| compound | space group | system | theory | remark | lowest zone-center optical phonon frequency (negative if imaginary) [cm^-1] |
|---|---|---|---|---|---|
| ZrAs2O6F2 | P-3m1 | at 2 GPa | rVV10 | doubtful: it relaxed to a cell whose proportions differ from the given one's by over 8% | 27.89 |